Computed values

compound	symmetry	functional	remark	formation energy [eV per atom]
InPtCe	#189	OFR2	doubtful: it includes the strain energy of another functional's geometry	-0.96
RuKO3	#11	MACE-MPA-0 (machine-learned potential)	-	-1.32
SnZnSbP	#9	r²SCAN+rVV10	-	-0.15
AcPuO6H2	#2	r²SCAN+U	-	-2.35